Simulation summary

At the r2SCAN level, Ti₃Rh₄Zn (R-3m) shows an electric field gradient Vzz at Zn of 0.46 ×10²¹ V/m², a zinc electric field gradient (EFG) asymmetry parameter of 0.00, an absolute value of eQV_zz/h at the zinc nucleus of 1.36 MHz and a maximum zinc nuclear quadrupole resonance (NQR) frequency of 0.409 MHz.
At the r2SCAN+rVV10 level, a-GeTeS (atomic ratio Ge:Te:S = 8:9:83) (remark: a learned potential made the glass) shows an average Ge Born effective charge Z* of 2.55 e, an average S Born effective charge Z* of -0.36 e and an average Te Born effective charge Z* of 1.06 e.
According to r2SCAN, Mg₂CdBN₃ (P6₃/mmc) (remark: without LO-TO splitting) has a top zone-centre optical mode of 1793 1/cm.
At the r2SCAN+rVV10 level, Ba₂SbO₂SI (P2₁/m) shows a 5p orbital population per Ba atom (occupied states) of 5.9, a mean energy of the filled barium 5p states measured from the valence band edge of -11.47 eV, a 5s orbital population per Sb atom (occupied states) of 1.4, a mean energy of the filled antimony 5s states measured from the valence band edge of -6.69 eV, a 5p orbital population per Sb atom (occupied states) of 1.9 and a mean energy of the filled antimony 5p states measured from the valence band edge of -3.16 eV.
According to r2SCAN+rVV10, K₂Y₂PaSe₆ (C2/m) has a ΔE_hull of 14 meV per atom, a cohesive energy Ec of 4.99 eV/atom, a density of 4.63 g/cm3 and a formation energy per atom including spin-orbit coupling of -1.929 eV/atom.
According to PBEsol, ordered Cs₀.₅K₀.₅HI₂ (I422) has a C13 of 6.20 GPa, a C33 of 11.45 GPa, a C44 of 3.41 GPa, a νH of 0.333, a longitudinal acoustic velocity (polycrystalline average) of 1.965 km/s and an aggregate shear-wave velocity VS of 0.982 km/s.
At the WC level, Sr₂Lu₂O₅ (P4/mmm) shows a calculated min. direct gap of 2.192 eV.
According to EAM (force field), Zr₂TaCu₃ (P4/mmm) has a lowest q = 0 optical phonon frequency ν_opt (minus sign if imaginary) of 86.48 1/cm.
According to r2SCAN, La2Ga3Si (P-6m2) has an ε″ (interband, 3 eV) of 14 and an ε″ (interband, 5 eV) of 8.7.
According to r2SCAN+rVV10, V₄S₉Br₄ (P4/nmm) has an interlayer d-spacing of the bulk of 7.02 Å and a shortest interlayer contact of 3.65 Å.
According to revTPSS, Ti₄Ni₂O (Fd-3m) has a unit-cell edge length a of 11.218 Å. Experimentally, Ti4Ni2O (Fd-3m) has a = 11.3 Å (E9_3).
At the HSE06 level, Mg₄CdZnS₆ (P2/m) shows an atomic volume of 17.8 Å3/atom.
According to r2SCAN with HSE06 band edges, a vacancy on the oxygen sublattice (VO) in Ba₂Mg(BO₃)₂ (R-3m) (at the chemical potential limit most favorable to the defect) has a formation energy with the Fermi level at midgap of 1.92 eV.
According to SevenNet-l3i5 (machine-learned potential), ordered Cd₀.₂Hg₀.₈Se₀.₂Te₀.₈ (Imm2) has a bulk elastic modulus of 35 GPa.
According to MACE-MPA-0 (machine-learned potential), LaSnSbS6 (P312) has a lowest q = 0 optical phonon frequency ν_opt (minus sign if imaginary) of 37.14 1/cm.
At the r2SCAN+rVV10 level, a MgF₂ (110) (P4₂/mnm)/C (110) (Fd-3m) junction, coincidence cell 3 shows a work of separation of 0.274 J m-2, a minimum atom–atom distance between film and substrate of 2.68 Å and a dipole potential step across the interface of 0.253 eV.
According to r2SCAN, YbNiGe₂ (Immm) has an unscreened plasma frequency of 2.69 eV, a Fermi velocity vF (rms) of 2.91 ×10⁵ m/s, an interconnect figure of merit ρλ of 21.5 ×10⁻¹⁶ Ω m², a minimum plasma energy ħω_p of 1.73 eV, a plasma frequency along the direction where it is highest of 3.71 eV and a best-axis ρλ of 11.8 ×10⁻¹⁶ Ω m².
According to r2SCAN+rVV10, MnTi₂S₆ (C2/m) has a formation energy from the elements of -1.25 eV/atom.
At the PBEsol level, Zr₂Hf₃Ir (R-3m) shows a formation energy from the elements of -0.35 eV/atom.
At the r2SCAN+rVV10 level, Im-3m Fe(110) on Pnma LaCrO3(100) (remark: this method failed a lab check: work of separation) shows a work of separation of 2.03 J m-2.
At the r2SCAN with HSE06 band edges level, P vacancy in skutterudite IrP3 (Im-3) (in the growth that favours it most) shows an energy of formation for net charge +1 with the electron chemical potential at the VBM of 4.09 eV, an energy of formation for net charge 0 with the electron chemical potential at the VBM of 3.44 eV, an energy of formation for net charge -1 with the electron chemical potential at the VBM of 3.46 eV and an energy of formation for net charge -2 with the electron chemical potential at the VBM of 3.98 eV.
According to r2SCAN+rVV10, Cu2PdSiTe4 (I-42m) has an electric field gradient Vzz at Cu of -0.58 ×10²¹ V/m², a copper electric field gradient (EFG) asymmetry parameter of 0.00, an absolute value of eQV_zz/h at the copper nucleus of 3.07 MHz, a maximum copper nuclear quadrupole resonance (NQR) frequency of 1.54 MHz, an electric field gradient Vzz at Pd of 2.32 ×10²¹ V/m² and a palladium electric field gradient (EFG) asymmetry parameter of 0.00.
According to r2SCAN shifted to the HSE06 gap, LiTlS₂ (I-42d) has a static refractive index n(0) of 2.43, an ion-clamped dielectric constant of 5.89, a real refractive index (589 nm) of 2.77, a long-wavelength refractive-index anisotropy of 0.006, a birefringence value (Δn) at λ = 589 nm of 0.004 and a lowest photon energy with direct absorption coefficient α_dir ≥ 1 μm⁻¹ of 2.19 eV.
At the optB88-vdW level, PdCu₂Zn₂ (R-3m) shows a formation energy from the elements of -0.23 eV/atom.